First-principles data

Crystal & Space group & System & Functional & Median MFP of heat-carrying phonons [nm] & κ-weighted median phonon speed [km s⁻¹] & Median phonon scattering time for heat-carrying modes [ps] \\
\hline
Cu$_2$NiMn$_3$O$_8$ & #166 & at 600 K & r2SCAN+U & 11 & 3.0 & 2.7 \\
orthorhombic AgAlO$_2$ & - & at 300 K & r2SCAN & 2.4 & 2.0 & 2.7 \\
CuNb$_3$O$_8$ & #14 & at 300 K & r2SCAN & 15 & 2.7 & 5.4 \\
Mg$_2$FeSbO$_6$ & #146 & at 600 K & r2SCAN+U & 28 & 4.1 & 5.8 \\
Sn$_3$GeO$_8$ & #71 & at 600 K & r2SCAN & 26 & 3.7 & 6.4 \\
chalcopyrite InAlAs$_2$ & #122 & at 300 K & r2SCAN+rVV10 & 380 & 2.4 & 120 \\
MnPtGeO6 & P-31c & at 600 K & r2SCAN+U & 20 & 3.4 & 5.6 \\
Ca$_4$CeN$_4$ & #12 & at 600 K & r2SCAN & 12 & 3.3 & 3.2 \\